Computed values

- VNbO4 [Cmmm]: DFT (PBE) (remark: other calculations of this phase find no net moment) magnetic moment 1.81 μB/formula unit
- BaCdZn [Imm2]: DFT (r2SCAN) total magnetic moment 0.00 μB/formula unit
- AlCLi [F4̄3m]: r2SCAN+rVV10 magnetic moment per formula unit 0.00 μB
- B₂FeV₂ [P4/mbm]: DFT (r2SCAN) net magnetic moment 0.00 μB/formula unit
- Ga₂Ti [Cmcm]: DFT (r2SCAN) magnetic moment 0.00 μB per formula unit
- As₂BaMnOTi [Pmmm]: DFT (PBEsol) (remark: another spin order may be lower) total magnetization 2.94 μB per formula unit
- F₄MnPd [P2/c]: r2SCAN+U net moment per formula unit 3.0 μB
- Ba₂Ga₂Ir₅ [R3̄m]: DFT (r2SCAN) total spin moment 0.00 μB per formula unit
- Al₄MoRe₇ [P2/m]: DFT (r2SCAN) total spin moment 0.00 μB per formula unit
- Li₇NOTe [Ima2]: DFT (r2SCAN) total spin moment 0.00 μB/formula unit
- kosmochlor (CrNaO₆Si₂): MS2 total spin moment 3.0 μB/formula unit
- HgSe₂Tl₂ [I4/mmm]: r2SCAN+rVV10 magnetic moment 0.00 μB/formula unit